With r²SCAN, we obtain for FeBe₄Si [F-43m] a formation energy of -0.16 eV/atom. Calculations on CaSb₃O₄I₃ [Cm] with optB86b-vdW yield a formation energy of -1.38 eV/atom.